First-principles data

compound, space group, system, functional, remark, result
RbTmO2, R-3m, "Rb-site Ba, defect formation energy minimized over growth conditions", r2SCAN with HSE06 band edges, further charges may be stable, formation energy with Fermi level at valence band top (charge +1) -2.58 eV
GaAl3Sb4, P-43m, "Al-on-Ga antisite defect, defect formation energy minimized over growth conditions", r2SCAN+rVV10 with HSE06 band edges, -, formation energy with Fermi level at valence band top (charge 0) 0.00 eV
arsenopyrite-type FeSbS, -, "S-site N, defect formation energy minimized over growth conditions", r2SCAN with HSE06 band edges, further charges may be stable, formation energy with Fermi level at valence band top (charge +2) 1.25 eV; formation energy with Fermi level at valence band top (charge +1) 1.96 eV; formation energy with Fermi level at valence band top (charge 0) 2.55 eV; formation energy with Fermi level at valence band top (charge -1) 3.44 eV
boron subarsenide (B6As), -, "As-site Sn, defect formation energy minimized over growth conditions", r2SCAN with HSE06 band edges, further charges may be stable, formation energy with Fermi level at valence band top (charge 0) 2.29 eV; formation energy with Fermi level at valence band top (charge -1) 3.56 eV
BaMg5As4, P-3m1, "C on As's site, site 2d at 1/3 2/3 0.39, in the growth that favours it most", r2SCAN with HSE06 band edges, -, formation energy with Fermi level at valence band top (charge +1) 3.15 eV; formation energy with Fermi level at valence band top (charge 0) 2.52 eV; formation energy with Fermi level at valence band top (charge -1) 2.53 eV
PbFCl-type NdSF, -, "F vacancy defect, defect formation energy minimized over growth conditions", r2SCAN with HSE06 band edges, -, formation energy with Fermi level at valence band top (charge +1) -1.47 eV; formation energy with Fermi level at valence band top (charge 0) 0.67 eV
Cu2GeSe3 (copper germanium selenide), Cc, "Cu-on-Ge antisite defect, defect formation energy minimized over growth conditions", r2SCAN with HSE06 band edges, further charges may be stable, formation energy with Fermi level at valence band top (charge -2) 1.65 eV; formation energy with Fermi level at valence band top (charge -3) 2.60 eV
Ba2HfSe2S2, I4/mmm, "Se on S's site, in the growth that favours it most", r2SCAN+rVV10 with HSE06 band edges, further charges may be stable, formation energy with Fermi level at valence band top (charge 0) 0.30 eV
stannite Cu2CdSiTe4, I-42m, "Cu on Cd's site, in the growth that favours it most", r2SCAN+rVV10 with HSE06 band edges, -, formation energy with Fermi level at valence band top (charge 0) 0.55 eV; formation energy with Fermi level at valence band top (charge -1) 0.59 eV
Bi4V2O11, P-1, "vanadium self-interstitial, defect formation energy minimized over growth conditions", r2SCAN with HSE06 band edges, further charges may be stable, formation energy with Fermi level at valence band top (charge +5) -6.58 eV; formation energy with Fermi level at valence band top (charge +4) -4.42 eV; formation energy with Fermi level at valence band top (charge +3) -2.14 eV; formation energy with Fermi level at valence band top (charge +1) 2.35 eV
zircon-type ScPO4, I41/amd, "C on O's site, in the growth that favours it most", r2SCAN with HSE06 band edges, further charges may be stable, formation energy with Fermi level at valence band top (charge +4) -3.48 eV; formation energy with Fermi level at valence band top (charge +1) 2.07 eV; formation energy with Fermi level at valence band top (charge 0) 4.64 eV; formation energy with Fermi level at valence band top (charge -1) 8.30 eV
AsS (arsenic(II) sulfide), Pbcn, "S-site N, position 8d, fractional coordinates 0.11, 0.39, 0.54, growth limit with the lowest E_form for this defect", r2SCAN+rVV10 with HSE06 band edges, -, formation energy with Fermi level at valence band top (charge 0) 2.88 eV; formation energy with Fermi level at valence band top (charge -1) 2.94 eV
3R-moly disulfide, -, "H interstitial, defect formation energy minimized over growth conditions", r2SCAN+rVV10 with HSE06 band edges, -, formation energy with Fermi level at valence band top (charge +1) 1.35 eV; formation energy with Fermi level at valence band top (charge 0) 2.29 eV; formation energy with Fermi level at valence band top (charge -1) 3.44 eV
beta-mercury(II) sulfide, F-43m, "S-site F, defect formation energy minimized over growth conditions", r2SCAN+rVV10 with HSE06 band edges, -, formation energy with Fermi level at valence band top (charge +1) 0.10 eV; formation energy with Fermi level at valence band top (charge 0) 0.49 eV
kesterite-type Ag2ZnGeSe4, -, "Ge-site Al, defect formation energy minimized over growth conditions", r2SCAN with HSE06 band edges, -, formation energy with Fermi level at valence band top (charge +1) 1.30 eV; formation energy with Fermi level at valence band top (charge 0) 0.85 eV; formation energy with Fermi level at valence band top (charge -1) 0.90 eV
ScNbO4, Pnc2, "Mg on Sc's site, in the growth that favours it most", r2SCAN with HSE06 band edges, -, formation energy with Fermi level at valence band top (charge 0) 1.77 eV; formation energy with Fermi level at valence band top (charge -1) 2.77 eV